Computed values

C$_{5}$H$_{5}$N$_{5}$O$_{2}$ (space group P$\bar{1}$, #2) was studied in r2SCAN+rVV10 shifted to the HSE06 gap, where its computed absorption onset relative to the band gap equals 0.04 eV, its E$_{onset}$ (direct absorption, α = 10/μm) equals 2.59 eV, its direct absorption coefficient at 589 nm equals 0.00 per μm and its photovoltaic efficiency limit of a 0.5 μm film from direct optical transitions equals 12.4 %.
SnPbCl$_{4}$ (space group P2$_{1}$/c, #14) was studied in r2SCAN shifted to the HSE06 gap+SOC, where its computed absorption onset relative to the band gap equals 0.28 eV, its E$_{onset}$ (direct absorption, α = 10/μm) equals 3.50 eV, its direct absorption coefficient at 589 nm equals 0.00 per μm and its photovoltaic efficiency limit of a 0.5 μm film from direct optical transitions equals 6.9 %.
Within r2SCAN shifted to the HSE06 gap, TaAlEuO$_{5}$ (space group C2/c, #15) is found to have a computed absorption onset relative to the band gap of 0.10 eV, an E$_{onset}$ (direct absorption, α = 10/μm) of 1.96 eV, a direct absorption coefficient at 589 nm of 23 per μm and a photovoltaic efficiency limit of a 0.5 μm film from direct optical transitions of 24.9 %.
Tl$_{2}$MnSiPo$_{4}$ (space group I$\bar{4}$2m, #121) was studied in r2SCAN+rVV10 shifted to the HSE06 gap, where its computed absorption onset relative to the band gap equals 0.48 eV, its E$_{onset}$ (direct absorption, α = 10/μm) equals 1.46 eV, its direct absorption coefficient at 589 nm equals 29 per μm and its photovoltaic efficiency limit of a 0.5 μm film from direct optical transitions equals 11.6 %.